Crystal	Symmetry	Method	Interband onset [eV]	Sunlight absorbed by an opaque piece [%]	Daylight through a 10 nm film [%]	Width of hyperbolic range [eV]	Mean interband ε2 from 800 to 2500 nm
BiMg2IrO8	Cmmm	DFT (r2SCAN)	0.45	67	47	0.00	6.0
W3MoTe2Se2S4	P3m1	r2SCAN+rVV10	0.99	61	33	0.00	1.3
rhombohedral Ra2YbB6O12	R-3	DFT (r2SCAN)	1.47	93	95	0.00	0.38